compound; symmetry; functional; result
LaBi2Cu2O4S2; I4/mmm, No. 139; r2SCAN+rVV10; "mean atoms-in-molecules (AIM) charge on La 2.18 e; mean atoms-in-molecules (AIM) charge on Bi 1.85 e; mean atoms-in-molecules (AIM) charge on Cu 0.57 e; mean atoms-in-molecules (AIM) charge on O -1.30 e; mean atoms-in-molecules (AIM) charge on S -0.91 e"
C9H13N5O3; P-1, No. 2; r2SCAN+rVV10; "mean atoms-in-molecules (AIM) charge on C 0.89 e; mean atoms-in-molecules (AIM) charge on H 0.18 e; mean atoms-in-molecules (AIM) charge on O -1.25 e; mean atoms-in-molecules (AIM) charge on N -1.31 e"